{"formula": "orthorhombic AlRuTa", "sg": "Cmcm, No. 63", "xc": "PBEsol+DMFT", "γ [mJ/(mol K²)]": 2.787}
{"formula": "tetragonal CNNbV", "sg": "P4/nmm, No. 129", "xc": "PBEsol+DMFT", "γ [mJ/(mol K²)]": 6.116}
{"formula": "tetragonal Ag2CoCu2(001) surface", "sg": "I4/mmm, No. 139", "case": "thickness t = 9.0 Å", "xc": "PBEsol+DMFT", "γ [mJ/(mol K²)]": 30.600}
{"formula": "TaNbAsN", "sg": "Pmm2", "xc": "PBEsol+DMFT", "γ [mJ/(mol K²)]": 0.456}
{"formula": "monoclinic ordered Hf0.5Ti0.5VSe4", "sg": "C2/m, No. 12", "xc": "PBEsol+DMFT", "γ [mJ/(mol K²)]": 24.534}
{"formula": "TaVB2", "sg": "Pm", "xc": "PBEsol+DMFT", "γ [mJ/(mol K²)]": 3.052}
{"formula": "tetragonal Al3NbRh2", "sg": "P4/mmm, No. 123", "xc": "PBEsol+DMFT", "γ [mJ/(mol K²)]": 6.546}
{"formula": "tetragonal Co2CuIn2", "sg": "I4/mmm, No. 139", "case": "-2.4% uniaxial deformation along [100]", "xc": "PBEsol+DMFT", "γ [mJ/(mol K²)]": 85.50}
{"formula": "V5Se2S2", "sg": "C2/m", "xc": "PBEsol+DMFT", "γ [mJ/(mol K²)]": 21.807}
{"formula": "cubic HfNiZn2", "sg": "F-43m, No. 216", "case": "using the HfPdZn2 cell parameters", "xc": "PBEsol+DMFT", "γ [mJ/(mol K²)]": 5.128}
{"formula": "CoFe7", "sg": "Fm-3m", "case": "on the lattice of CoCu7", "xc": "PBEsol+DMFT", "γ [mJ/(mol K²)]": 105.84}
{"formula": "monoclinic CaIn2Ni2(001) surface", "sg": "C2/m, No. 12", "case": "thickness t = 9.7 Å", "xc": "PBEsol+DMFT", "γ [mJ/(mol K²)]": 9.250}